DFT results

LiNa3TeO5 in P-1 | r2SCAN meta-GGA | formation enthalpy: -1.76 eV per atom
BaSeS3 in Pnma | r2SCAN+rVV10 | electron DOS mass mde: 0.75 m0 | effective density of states in the conduction band at 300 K: 1.6e+19 cm^-3 | energy separation to the next conduction band: 0.37 eV | valence-band hole effective mass: 1.3 m0 | mdh*: 5.4 m0 | 300 K effective density of valence-band states NV: 3.1e+20 cm^-3
BeAs2 in C2/c, at 600 K | r2SCAN meta-GGA | lattice thermal conductivity: 19 W/m·K | isotope-pure lattice thermal conductivity (LTC): 19 W/m·K | κph with boundary scattering for 100 nm grains: 8.2 W/m·K | phononic thermal diffusivity: 9.3 mm²/s | ρc_v: 2.08 MJ/(m³ K) | heat-capacity-weighted anharmonic phonon linewidth as a percentage of frequency: 0.80
MgSiAs2(100)/MgGeAs2(100) interface, lattice match 3 | r2SCAN+rVV10 | interfacial separation energy per unit area: 2.58 J/m² | shortest interatomic distance across the interface: 2.44 Å | interfacial dipole shift: 0.11 eV
melt-quenched amorphous 57.3Al2O3–29.1HfO2–13.7La2O3 (mol%) | r2SCAN+rVV10 (remark: a learned potential made the glass; this method failed its lab check; its conductivities tend to be low) | thermal conductivity at 300 K from Allen-Feldman theory: 0.926 W/m·K | Dth at 300 K: 0.397 mm²/s
MnCoAc2O6 in Fm-3m | HSE06 hybrid DFT | size of the largest magnetic moment inside any manganese atomic sphere: 2.76 μB | size of the largest magnetic moment inside any cobalt atomic sphere: 2.53 μB
C18H17NO in P-1 | r2SCAN+rVV10 | energy above the hull (EAH): 166 meV per atom | atomization energy per atom: 5.10 eV per atom | crystallographic density Dx: 1.37 g/cc
Nb3B4(001)/ferroelectric orthorhombic HfO2(100) interface | r2SCAN+rVV10 (remark: this method failed a lab check: work of separation) | work of separation (WoS): 2.55 J/m²
ThRh3(100)/BaPd(010) interface | r2SCAN+rVV10 | work of separation (WoS): 2.23 J/m² | shortest interatomic distance across the interface: 2.71 Å | work function difference (ThRh3 minus BaPd): 2.71 eV
film of ZrSi2(010) on WO3(001) | r2SCAN+rVV10 with HSE06 band edges (remark: this method failed a lab check: a barrier's change between two metals on one substrate) | Ec − EF at the interface: -0.96 eV | EF − Ev at the interface: 2.62 eV
Pd6B in P-3m1, no spin | r2SCAN meta-GGA | crystallographic density Dx: 10.87 g/cc | atomization energy per atom: 4.52 eV per atom | DOS at the Fermi level: 0.601 per eV per atom
Ta3CAs in Cmcm | r2SCAN meta-GGA | Fermi-level DOS including spin-orbit effects: 0.40 per eV per atom
amorphous GeO2, Si on Ge's site, mean over sites | HSE06 hybrid DFT (remark: this method failed its lab check; a learned potential made the glass; the carrier often lies away from the defect; often metastable) | (0/2−) charge transition level above the VBM: 5.18 eV | (0/2−) charge transition level below the CBM: 0.04 eV
ZrMnSb2 in P-3m1 | r2SCAN meta-GGA (remark: metallic, and in good metals electrons carry most of the heat) | K/G: 1.55 | longitudinal sound velocity vL: 4.32 km s⁻¹ | S-wave velocity VS: 2.55 km s⁻¹ | average sound speed v_avg: 2.82 km s⁻¹ | Debye temperature TD: 293 K | glass limit of κ_lat: 0.64 W/m·K
CTe2 (carbon ditelluride) in P4_2/mnm, at 2 GPa | TASK | computed smallest direct gap: 0.945 eV
BaRh2P2 in I4/mmm | r2SCAN meta-GGA | R at λ = 450 nm: 33 % | R at λ = 550 nm: 33 % | R at λ = 633 nm: 39 % | R at λ = 650 nm: 40 %